Computed values

- NaSbPo2 (space group C2/c): r2SCAN+rVV10 minimum Sb–Po interatomic distance 2.93 angstrom, minimum Na–Po interatomic distance 3.21 angstrom
- Sc8ZnGa2 (space group C2/m): r2SCAN elastic constant C46 2.5 GPa
- YZrRhIr (space group P4mm), iridium-193 Mössbauer spectra: r2SCAN Ir isomer shift relative to Ir metal 1.52 mm/s
- KBiGe2Cl8 (space group P-1): r2SCAN+rVV10 energy above hull (E_hull) 55 meV/atom, E_coh per atom 3.08 eV/atom, crystal density 3.18 g/cm³, energy of formation including the spin-orbit interaction -1.206 eV/atom
- Hf4GeC2S (space group P-6m2): r2SCAN rigidity modulus 118 GPa, Young's modulus 287 GPa, Poisson's ratio ν 0.22, crystal density 11.4 g/cm³, bulk modulus 171 GPa, Ranganathan–Ostoja-Starzewski anisotropy index 0.07
- NbRuPt2 (space group P4/mmm): TM volume 15.0 Å³ per atom
- C36H16N4O2 (space group P-1): r2SCAN r²SCAN bandgap excluding SOC 0.82 eV
- Rb2USe3S (space group Immm): r2SCAN+rVV10 elastic constant C44 4.0 GPa, elastic constant C55 2.7 GPa, elastic constant C66 14.2 GPa
- glassy Hf–La–Zr–O–N (23.6 at.% Hf, 9.5 at.% La, 5 at.% Zr, 42.7 at.% O and 19.2 at.% N): r2SCAN+rVV10 (remark: a learned potential made the glass; this method failed its lab check; its conductivities tend to be low) κAF(600 K) 0.882 W m⁻¹ K⁻¹
- AgAu2Zn4 (space group P21/m): r2SCAN 4d orbital population per Ag atom (occupied states) 9.9, DOS-weighted average of E − EF over occupied Ag 4d states -5.11 eV, 5d orbital population per Au atom (occupied states) 9.8, DOS-weighted average of E − EF over occupied Au 5d states -5.00 eV, 3d orbital population per Zn atom (occupied states) 10, DOS-weighted average of E − EF over occupied Zn 3d states -7.83 eV
- V(BF4)2 (space group C2/c): r2SCAN with spin–orbit coupling orbital magnetic moment of vanadium with spins along the b axis -0.028 Bohr magnetons
- BaGeSi3O9 (space group P-6c2), antimony replacing germanium: DD-RSH-CAM (+/-) thermodynamic transition level above the valence band edge 6.68 eV, (+/-) thermodynamic transition level below the conduction band edge 1.76 eV